First-principles data

A (011)-oriented surface of ziesite (copper divanadate) (top layer O, then O and 3 O) was studied in DFT (r2SCAN), where its energy of the lowest unoccupied surface state below the CBM equals 0.32 eV and its tensile surface stress τ averaged over in-plane directions equals 1.2 N/m.
A (101)-oriented surface of Th2S3-type dititanium trioxide (Pnma) (top layer O, then O and Ti) was studied in r2SCAN+U, where its energy of the lowest unoccupied surface state below the CBM equals 0.12 eV and its tensile surface stress τ averaged over in-plane directions equals 1.7 N/m.
A (001)-oriented surface of chalcopyrite silver gallium ditelluride (top layer half a plane of Te, then AgGa) was studied in r2SCAN+rVV10, where its energy of the lowest unoccupied surface state below the CBM equals 0.14 eV and its tensile surface stress τ averaged over in-plane directions equals 0.7 N/m.
Within DFT (r2SCAN), the (110) surface of BaGd2O4 (Fd-3m) (ending in half a plane of Gd over O) is found to have an energy of the lowest unoccupied surface state below the CBM of 1.87 eV and a tensile surface stress τ averaged over in-plane directions of -0.3 N/m.